| Crystal | Symmetry | Functional | Result |
|---|---|---|---|
| PtAu8 | I4/mmm | DFT-r2SCAN | E_hull 18 meV/atom; cohesive energy E_c 3.66 eV atom⁻¹; DOS(E_F) 0.26 per eV per atom; unenhanced Sommerfeld coefficient γ 5.58 mJ/(mol K²); theoretical density 18.8 g/cm³; formation enthalpy with spin-orbit coupling 0.020 eV atom⁻¹ |
| BaMg4 | I4/mmm | DFT-r2SCAN | E_hull 82 meV/atom; cohesive energy E_c 1.78 eV atom⁻¹; DOS(E_F) 0.51 per eV per atom; unenhanced Sommerfeld coefficient γ 6.00 mJ/(mol K²); theoretical density 2.59 g/cm³ |
| Ba2Pt6SnB | R-3m | DFT-r2SCAN | E_hull 34 meV/atom; cohesive energy E_c 5.47 eV atom⁻¹; DOS(E_F) 0.25 per eV per atom; unenhanced Sommerfeld coefficient γ 5.8 mJ/(mol K²); theoretical density 12.85 g/cm³; formation enthalpy with spin-orbit coupling -0.663 eV atom⁻¹ |
| C10H8AgN2O10V4 | P-1 | r2SCAN+rVV10 | E_hull 188 meV/atom; cohesive energy E_c 5.47 eV atom⁻¹; DOS(E_F) 0.06 per eV per atom; unenhanced Sommerfeld coefficient γ 5.2 mJ/(mol K²); theoretical density 2.73 g/cm³ |